compound, symmetry, theory, remark, total spin moment per formula unit [μB]
Ca2Mg12Sn7, P-6, r2SCAN, -, 0.00
Li2SrSiS4, I-42m, HSE06, -, 0.00
Hg2O(NO3), P2_1/c, r²SCAN+D4, -, 0.00
YMnB, P4/nmm, r2SCAN, the magnetic order is undecided, 2.08
KEuFeO3, Cmcm, r²SCAN+U, -, 2.00
ScTiFe2Si2, Pmn2_1, PBE, -, 0.00
perovskite RbMnF3, Pm-3m, PBEsol, -, 0.00
Cu2SiO4, I4_1/amd, r2SCAN, -, 0.00
CdPd2Te6, C2/m, r²SCAN+rVV10, -, 0.00
Mg17Ni18RhO36, C2/m, r²SCAN+U, -, 0.00
La6Y3Ni, Cmcm, PBE, -, 0.00
PbV2P4O14, P-1, r2SCAN, -, 4.01
LiMnTa2O6, R3, r2SCAN, -, 4.0
Hf3Mo9N16, P2/m, r2SCAN, the magnetic order is undecided, 1.02
K4NiO4, C2/m, HSE06, another spin order may be lower, 2.00
Ba2YMn3O8, P4/mmm, r2SCAN, other calculations of this phase find no net moment, 12.00
NaSrYH6, P-6, r2SCAN, -, 0.00
CsCl-type TiTc, -, r2SCAN, -, 0.00
U2ScB6C3, P6/mmm, r2SCAN, -, 0.00
RaMn(CO3)F2, P63/m, r2SCAN, -, 0.00
Cu3PTe4, Pmn2_1, r²SCAN+rVV10, -, 0.00
CoAgAl2, P4/mmm, PBEsol, -, 0.49
Y2Au5In, R-3m, r2SCAN, -, 0.00
filled skutterudite CeFe4P12, Im-3, optB86b-vdW, -, 0.00
CoFe, R-3m, LDA, -, 3.66
CaCdSi2P4, C2, r²SCAN+rVV10, -, 0.00
MnV6O7, P-3m1, r²SCAN+U, -, 0.00
Li6MnCl8, Fm-3m, HSE06, other calculations of this phase find no net moment, 5.00
Lu5YN4, R-3m, PBEsol, the magnetic order is undecided, 0.86
WTeO6, R-3, r²SCAN+U, -, 0.00
MnFeIn4O8, F-43m, PW91, not the ground state, 9.15
VCr2C2, Cmcm, r2SCAN, -, 0.00